## Cu₂HgSiTe₂Se₂(111) in #42, terminated by a half layer of Hg, with Se beneath and, on the other side, terminated by a half layer of Hg, with Te beneath
r2SCAN+rVV10 results
average surface energy: 0.47 J/m²
average tensile surface stress (τ_11 + τ_22)/2: -0.1 N/m